DFT results

compound  symmetry  functional  result
tetragonal La2CuAu4Al3  P-4m2  r²SCAN  average Bader charge of La 1.62 e; average Bader charge of Cu 0.01 e; average Bader charge of Au -2.01 e; average Bader charge of Al 1.60 e
Sr3Ga8Al3  Immm  r²SCAN  average Bader charge of Sr 1.30 e; average Bader charge of Ga -0.61 e; average Bader charge of Al 0.33 e
double perovskite Sr2TbRuO6  -  r²SCAN  average Bader charge of Sr 1.62 e; average Bader charge of Tb 2.14 e; average Bader charge of Ru 2.15 e; average Bader charge of O -1.26 e
Hf2Zn2C  R-3m  r²SCAN  average Bader charge of Hf 1.54 e; average Bader charge of Zn -0.44 e; average Bader charge of C -2.21 e
triclinic CaAl2SiO6  P1  r²SCAN  average Bader charge of Ca 1.62 e; average Bader charge of Al 2.58 e; average Bader charge of Si 3.32 e; average Bader charge of O -1.69 e
monoclinic Rb3Mn2PaO8  C2  r²SCAN+U  average Bader charge of Rb 0.87 e; average Bader charge of Mn 1.86 e; average Bader charge of Pa 2.96 e; average Bader charge of O -1.16 e
Ni3Si  I4/mmm  r²SCAN  average Bader charge of Ni -0.14 e; average Bader charge of Si 0.42 e
orthorhombic Pd5Pt6Al  Immm  r²SCAN  average Bader charge of Pd 0.04 e; average Bader charge of Pt -0.39 e; average Bader charge of Al 2.16 e
monoclinic Hf4Co2In5  P2/m  r²SCAN  average Bader charge of Hf 1.32 e; average Bader charge of Co -1.37 e; average Bader charge of In -0.50 e
Ba3Ni2Sn7  Cmmm  r²SCAN  average Bader charge of Ba 1.17 e; average Bader charge of Ni -0.49 e; average Bader charge of Sn -0.36 e
cubic Fe3Sn  Pm-3m  r²SCAN  average Bader charge of Fe 0.06 e; average Bader charge of Sn -0.17 e
orthorhombic Ca5YAu6  Immm  r²SCAN  average Bader charge of Ca 1.39 e; average Bader charge of Y 1.73 e; average Bader charge of Au -1.44 e
monoclinic Ca2Ni  C2/m  r²SCAN+rVV10  average Bader charge of Ca 1.04 e; average Bader charge of Ni -2.07 e
selenate jarosite RbFe3(SeO4)2(OH)6  -  r²SCAN+U  average Bader charge of Rb 0.89 e; average Bader charge of Fe 2.01 e; average Bader charge of H 0.61 e; average Bader charge of Se 2.99 e; average Bader charge of O -1.19 e
hexagonal trirubidium antimonide  P63/mmc  r²SCAN+rVV10  average Bader charge of Rb 0.67 e; average Bader charge of Sb -2.02 e
tetragonal TiNi12Al3  P4/mmm  r²SCAN  average Bader charge of Ti 1.45 e; average Bader charge of Ni -0.63 e; average Bader charge of Al 2.04 e
monoclinic Na3Ce2HfS6  C2/m  r²SCAN  average Bader charge of Na 0.87 e; average Bader charge of Ce 1.79 e; average Bader charge of Hf 2.16 e; average Bader charge of S -1.39 e
orthorhombic Pd6Au2Si  Amm2  r²SCAN  average Bader charge of Pd -0.14 e; average Bader charge of Au -0.18 e; average Bader charge of Si 1.22 e
trigonal KGaAl2I8  P-3  r²SCAN+rVV10  average Bader charge of K 0.91 e; average Bader charge of Ga 0.58 e; average Bader charge of Al 2.19 e; average Bader charge of I -0.73 e
La11Fe4Ga9  Cmmm  r²SCAN  average Bader charge of La 1.12 e; average Bader charge of Fe -0.72 e; average Bader charge of Ga -1.05 e
orthorhombic Ba4ZnIr2O10  Cmc21  r²SCAN  average Bader charge of Ba 1.61 e; average Bader charge of Zn 1.31 e; average Bader charge of Ir 1.88 e; average Bader charge of O -1.15 e
monoclinic Bi4MnSe7  C2/m  r²SCAN+rVV10  average Bader charge of Bi 1.15 e; average Bader charge of Mn 1.18 e; average Bader charge of Se -0.83 e
orthorhombic Zr2IrPt5  Pbam  r²SCAN  average Bader charge of Zr 1.94 e; average Bader charge of Ir -0.60 e; average Bader charge of Pt -0.66 e
orthorhombic Sr2Pd5Ge4  Cmce  r²SCAN  average Bader charge of Sr 1.44 e; average Bader charge of Pd -0.58 e; average Bader charge of Ge 0.00 e
orthorhombic Sr2TeO5  Cmcm  r²SCAN  average Bader charge of Sr 1.63 e; average Bader charge of Te 3.38 e; average Bader charge of O -1.33 e
Ba4Pd3  I-43d  r²SCAN  average Bader charge of Ba 1.11 e; average Bader charge of Pd -1.48 e
trigonal Ba3PuTi2O9  P-3m1  r²SCAN+U  average Bader charge of Ba 1.58 e; average Bader charge of Pu 2.38 e; average Bader charge of Ti 2.37 e; average Bader charge of O -1.32 e
tetragonal YTa2Ga4  I4/mmm  r²SCAN  average Bader charge of Y 1.61 e; average Bader charge of Ta 0.54 e; average Bader charge of Ga -0.67 e
tetragonal Sc2Mg2Ru  I4/mmm  r²SCAN  average Bader charge of Sc 1.35 e; average Bader charge of Mg -0.12 e; average Bader charge of Ru -2.46 e
tetragonal NbOF3 (niobium oxide trifluoride)  P42/mnm  r²SCAN+rVV10  average Bader charge of Nb 3.04 e; average Bader charge of O -1.11 e; average Bader charge of F -0.65 e
MoMnIr6  P4/mmm  r²SCAN  average Bader charge of Mo 1.26 e; average Bader charge of Mn 1.04 e; average Bader charge of Ir -0.38 e
Co2In9  P21/c  r²SCAN  average Bader charge of Co -0.48 e; average Bader charge of In 0.11 e